Calculations on the (10-14) C2LaPa surface in R-3m with DFT-r2SCAN (remark: on (10−14), next to C, La and Pa, at a higher saddle than the lowest, with the bond at 1.19 Å) yield a transition-state energy for splitting N2 in r2SCAN of 0.32 eV.